DFT results

Crystal  Symmetry  experimental value  Functional  Energy above hull [meV/atom]  Cohesive energy [eV/atom]  Density [g/cm³]  Formation energy with spin-orbit coupling [eV/atom]
bismuth copper oxyselenide  P4/nmm  density 8.9 g/cm³ (298 K, theoretical density from unit cell)  DFT (r2SCAN)  0.0  3.61  8.81  -0.616